Formula; Space group; Method; Cell volume [Å³]; Number of atoms in the cell
MoYO₃; Pnma, no. 62; r2SCAN+U; 247.4; 20